[PBE] TiSO5 (Pnma), biaxial ε∥ = +1.6%, (100) plane: energy relative to the unstrained cell = 2.855 meV/atom, mean in-plane stress, positive in tension = 2.293 GPa